First-principles data

tetragonal Ga₂CuPtLa (space group P4/nmm); DFT-r2SCAN; average partial charge on lanthanum by Bader partitioning 1.63 e; average partial charge on platinum by Bader partitioning -1.52 e; average partial charge on copper by Bader partitioning -0.43 e; average partial charge on gallium by Bader partitioning 0.16 e
orthorhombic SnRb₂TeS₅ (space group Cmc2₁); r2SCAN+rVV10; average partial charge on rubidium by Bader partitioning 0.82 e; average partial charge on tin by Bader partitioning 1.55 e; average partial charge on tellurium by Bader partitioning 1.26 e; average partial charge on sulfur by Bader partitioning -0.89 e
orthorhombic InLiCs₂As₂ (space group Ibam); r2SCAN+rVV10; average partial charge on cesium by Bader partitioning 0.69 e; average partial charge on lithium by Bader partitioning 0.88 e; average partial charge on indium by Bader partitioning 0.65 e; average partial charge on arsenic by Bader partitioning -1.45 e
double perovskite IrCeSr₂O₆; DFT-r2SCAN; average partial charge on strontium by Bader partitioning 1.62 e; average partial charge on cerium by Bader partitioning 2.25 e; average partial charge on iridium by Bader partitioning 1.82 e; average partial charge on oxygen by Bader partitioning -1.22 e
hexagonal Rh₃Sc₃GeAs₂ (space group P6̄2m); DFT-r2SCAN; average partial charge on scandium by Bader partitioning 1.61 e; average partial charge on rhodium by Bader partitioning -0.78 e; average partial charge on germanium by Bader partitioning -0.12 e; average partial charge on arsenic by Bader partitioning -1.18 e
hexagonal InY₂ (space group P6₃/mmc); DFT-r2SCAN; average partial charge on yttrium by Bader partitioning 1.20 e; average partial charge on indium by Bader partitioning -2.40 e
orthorhombic V₃ZnO₇ (space group Pnma); r2SCAN+U; average partial charge on zinc by Bader partitioning 1.44 e; average partial charge on vanadium by Bader partitioning 2.12 e; average partial charge on oxygen by Bader partitioning -1.12 e
tetragonal RuBa₂O₅ (space group P4/mmm); DFT-r2SCAN; average partial charge on barium by Bader partitioning 1.63 e; average partial charge on ruthenium by Bader partitioning 2.23 e; average partial charge on oxygen by Bader partitioning -1.10 e
CoGa2O4 (space group P4122); r2SCAN+U; average partial charge on cobalt by Bader partitioning 1.39 e; average partial charge on gallium by Bader partitioning 1.97 e; average partial charge on oxygen by Bader partitioning -1.33 e
orthorhombic Zn₇Co₅Ca (space group Imm2); DFT-r2SCAN; average partial charge on calcium by Bader partitioning 1.36 e; average partial charge on cobalt by Bader partitioning -0.26 e; average partial charge on zinc by Bader partitioning -0.01 e